ScGa7N8 (space group Cm, #8), electrons as charge carriers by HSE06 + SOC → absolute Seebeck coefficient S(T = 300 K) at doping level N = 1e+18 cm⁻³ -300 μV K⁻¹, absolute Seebeck coefficient S(T = 300 K) at doping level N = 1e+19 cm⁻³ -126 μV K⁻¹, absolute Seebeck coefficient S(T = 300 K) at doping level N = 1e+20 cm⁻³ -33 μV K⁻¹
Al5C3N (space group P6_3mc, #186), electrons as charge carriers by r2SCAN + SOC (remark: The undoped crystal's own electrons and holes change the coefficient by 10 μV/K or more up to 10¹⁸ per cm³ at 900 K, and the second set's often at heavier doping and lower temperature too. Those values hang on the gap, and on giving electrons and holes the same relaxation time. r2SCAN usually makes a gap too narrow. HSE06 gives these bands a gap of 1.62 eV) → absolute Seebeck coefficient S(T = 300 K) at doping level N = 1e+18 cm⁻³ -481 μV K⁻¹, absolute Seebeck coefficient S(T = 300 K) at doping level N = 1e+19 cm⁻³ -286 μV K⁻¹, absolute Seebeck coefficient S(T = 300 K) at doping level N = 1e+20 cm⁻³ -118 μV K⁻¹, absolute Seebeck coefficient S(T = 300 K) at doping level N = 1e+21 cm⁻³ -26 μV K⁻¹
Ca4Sb2S (space group I-42d, #122), electrons as charge carriers by HSE06 + SOC → absolute Seebeck coefficient S(T = 300 K) at doping level N = 1e+18 cm⁻³ -474 μV K⁻¹, absolute Seebeck coefficient S(T = 300 K) at doping level N = 1e+19 cm⁻³ -284 μV K⁻¹, absolute Seebeck coefficient S(T = 300 K) at doping level N = 1e+20 cm⁻³ -143 μV K⁻¹, absolute Seebeck coefficient S(T = 300 K) at doping level N = 1e+21 cm⁻³ -87 μV K⁻¹
InAl3Sb4 (space group P-43m, #215), electrons as charge carriers by r2SCAN + SOC (remark: The undoped crystal's own electrons and holes change the coefficient by 10 μV/K or more up to 10¹⁸ per cm³ at 900 K, and the second set's often at heavier doping and lower temperature too. Those values hang on the gap, and on giving electrons and holes the same relaxation time. r2SCAN usually makes a gap too narrow. HSE06 gives these bands a gap of 1.27 eV) → absolute Seebeck coefficient S(T = 300 K) at doping level N = 1e+18 cm⁻³ -362 μV K⁻¹, absolute Seebeck coefficient S(T = 300 K) at doping level N = 1e+19 cm⁻³ -180 μV K⁻¹, absolute Seebeck coefficient S(T = 300 K) at doping level N = 1e+20 cm⁻³ -68 μV K⁻¹, absolute Seebeck coefficient S(T = 300 K) at doping level N = 1e+21 cm⁻³ -55 μV K⁻¹
alpha-quartz-type BAsO4, electrons as charge carriers by r2SCAN + SOC → absolute Seebeck coefficient S(T = 300 K) at doping level N = 1e+18 cm⁻³ -431 μV K⁻¹, absolute Seebeck coefficient S(T = 300 K) at doping level N = 1e+19 cm⁻³ -238 μV K⁻¹, absolute Seebeck coefficient S(T = 300 K) at doping level N = 1e+20 cm⁻³ -84 μV K⁻¹
TiP-type HfAs (space group P63/mmc), electrons by HSE06 + SOC → absolute Seebeck coefficient S(T = 300 K) at doping level N = 1e+18 cm⁻³ -21 μV K⁻¹, absolute Seebeck coefficient S(T = 300 K) at doping level N = 1e+19 cm⁻³ -21 μV K⁻¹, absolute Seebeck coefficient S(T = 300 K) at doping level N = 1e+20 cm⁻³ -22 μV K⁻¹, absolute Seebeck coefficient S(T = 300 K) at doping level N = 1e+21 cm⁻³ -19 μV K⁻¹
K2NiF4-type Sr2TiO4, p-type carriers by r2SCAN + SOC → absolute Seebeck coefficient S(T = 300 K) at doping level N = 1e+18 cm⁻³ 661 μV K⁻¹, absolute Seebeck coefficient S(T = 300 K) at doping level N = 1e+19 cm⁻³ 464 μV K⁻¹, absolute Seebeck coefficient S(T = 300 K) at doping level N = 1e+20 cm⁻³ 272 μV K⁻¹, absolute Seebeck coefficient S(T = 300 K) at doping level N = 1e+21 cm⁻³ 125 μV K⁻¹
wurtz-kesterite Cu2ZnSiS4, electrons as charge carriers by HSE06 + SOC → absolute Seebeck coefficient S(T = 300 K) at doping level N = 1e+18 cm⁻³ -315 μV K⁻¹, absolute Seebeck coefficient S(T = 300 K) at doping level N = 1e+19 cm⁻³ -141 μV K⁻¹, absolute Seebeck coefficient S(T = 300 K) at doping level N = 1e+20 cm⁻³ -94 μV K⁻¹, absolute Seebeck coefficient S(T = 300 K) at doping level N = 1e+21 cm⁻³ -44 μV K⁻¹
stephanite (Ag5SbS4), p-type carriers by r2SCAN + SOC (remark: The undoped crystal's own electrons and holes change the coefficient by 10 μV/K or more up to 10¹⁸ per cm³ at 900 K, and the second set's often at heavier doping and lower temperature too. Those values hang on the gap, and on giving electrons and holes the same relaxation time. r2SCAN usually makes a gap too narrow. HSE06 gives these bands a gap of 1.54 eV) → absolute Seebeck coefficient S(T = 300 K) at doping level N = 1e+18 cm⁻³ 598 μV K⁻¹, absolute Seebeck coefficient S(T = 300 K) at doping level N = 1e+19 cm⁻³ 402 μV K⁻¹, absolute Seebeck coefficient S(T = 300 K) at doping level N = 1e+20 cm⁻³ 222 μV K⁻¹, absolute Seebeck coefficient S(T = 300 K) at doping level N = 1e+21 cm⁻³ 63 μV K⁻¹
Sr3Lu4O9 (space group R3), holes by r2SCAN + SOC (remark: The holes are so heavy that they may hop rather than move in bands, which the calculation assumes) → absolute Seebeck coefficient S(T = 300 K) at doping level N = 1e+18 cm⁻³ 708 μV K⁻¹, absolute Seebeck coefficient S(T = 300 K) at doping level N = 1e+19 cm⁻³ 510 μV K⁻¹, absolute Seebeck coefficient S(T = 300 K) at doping level N = 1e+20 cm⁻³ 316 μV K⁻¹, absolute Seebeck coefficient S(T = 300 K) at doping level N = 1e+21 cm⁻³ 141 μV K⁻¹
AgCuAl2Se4 (space group I-42m, #121), electrons as charge carriers by r2SCAN + SOC → absolute Seebeck coefficient S(T = 300 K) at doping level N = 1e+18 cm⁻³ -262 μV K⁻¹, absolute Seebeck coefficient S(T = 300 K) at doping level N = 1e+19 cm⁻³ -100 μV K⁻¹, absolute Seebeck coefficient S(T = 300 K) at doping level N = 1e+20 cm⁻³ -27 μV K⁻¹
β-RuP4, p-type carriers by HSE06 + SOC → absolute Seebeck coefficient S(T = 300 K) at doping level N = 1e+18 cm⁻³ 591 μV K⁻¹, absolute Seebeck coefficient S(T = 300 K) at doping level N = 1e+19 cm⁻³ 395 μV K⁻¹, absolute Seebeck coefficient S(T = 300 K) at doping level N = 1e+20 cm⁻³ 215 μV K⁻¹, absolute Seebeck coefficient S(T = 300 K) at doping level N = 1e+21 cm⁻³ 69 μV K⁻¹